Calculated properties

We ran r²SCAN+rVV10 on K₆Tl₃Cl₁₄ (space group #143) and found that its conventional cell volume (23 atoms) is 675.1 Å³.
We ran r²SCAN+rVV10 on wallisite (TlPbCuAs₂S₅) and found that its unit-cell volume is 459.2 Å³ and its number of formula units Z is 2.